CAs2O5 in P1 / r2SCAN+rVV10 and r2SCAN (remark: signs depend on the cell's orientation) / piezoelectric stress coefficient e$_{31}$ -0.10 C m⁻² / piezoelectric stress coefficient e$_{32}$ -0.03 C m⁻² / piezoelectric stress coefficient e$_{33}$ -0.04 C m⁻² / piezoelectric stress coefficient e$_{34}$ 0.29 C m⁻² / piezoelectric stress coefficient e$_{35}$ -0.34 C m⁻² / piezoelectric stress coefficient e$_{36}$ -0.01 C m⁻²
Y$_2$CoPdGe$_4$ in Amm2 / r²SCAN / mean atomic volume 18.5 A^3/atom